DFT results

With SCAN+rVV10, we obtain for the (10-10) surface of Mg3Y3Au2Cu (P-62m) (19.6 Å film) a workfunction of 3.37 eV.
With r2SCAN+rVV10 with HSE06 band edges, we obtain for zircon-type CaCrO4 (100) on cubic Rb2SnCl6 (111) a barrier height for holes going from CaCrO4 to Rb2SnCl6 of -0.08 eV and a barrier height for electrons going from Rb2SnCl6 to CaCrO4 of -0.29 eV.
Calculations on NaTiSe2 (R-3m) with r²SCAN yield a net magnetization of 0.00 Bohr magnetons per atom.
Calculations on TaTbO4 (C2/c) with r²SCAN yield a bulk modulus B0 of 166 GPa.
With r²SCAN, we obtain for NiCoFeTi (Pmmm) a μ_0M_s of 0.69 T and a degree of spin polarisation at the Fermi energy of -88 %.
With r²SCAN, we obtain for SmMnSbO (P4/nmm) a total magnetization excluding 4f moments of 0.00 μB per formula unit.
With r²SCAN, we obtain for Co5Mn2Ca (P-3m1) a formation energy from the elements of -0.09 eV per atom.
With HSE, we obtain for the point defect Al(Zn) (next to 4 Te) in ordered ZnS0.2Se0.4Te0.4 (I-4m2) (1/15 substitution) a theoretical largest Eg near the Fermi energy of 2.061 eV and a theoretical HOMO-LUMO gap of 0.000 eV.